Computed values

Formula  Symmetry  Theory  Unit cell volume [Å³]  Number of atoms in the cell
Ca2Au4GaGe3  P-4m2  r2SCAN  203.6  10